DFT results

At the AM05 level, Mn$_2$CSb (P6$_3$/mmc, #194) shows a unit-cell volume (8 atoms) of 100.1 Å³.